Simulation summary

| crystal | space group | case | functional | QP gap Eg (G0W0/r2SCAN, with spin-orbit interaction) [eV] | splitting between majority- and minority-spin CBMs in r²SCAN-based G0W0 with spin-orbit interaction [eV] | r2SCAN+G0W0+SOC separation between the conduction band edge and the lowest unoccupied d state [eV] |
|---|---|---|---|---|---|---|
| BaMn2O3 | #71 | start: r²SCAN | spin-polarised G0W0 from r2SCAN (with PBEsol+U's spin-orbit coupling added) | 2.33 | 0.00 | 1.00 |
| BeFe2(SO4)F4 | #38 | start: r²SCAN | spin-polarised G0W0 from r2SCAN (with PBEsol+U's spin-orbit coupling added) | 4.90 | 0.00 | 0.00 |